Crystal & Space group & Method & Frequency of the lowest Γ-point optical mode (negative values denote imaginary frequencies) [1/cm] \\
\hline
Ca3Ag2Ga & P4/mmm & DFT-PBEsol & 66.38 \\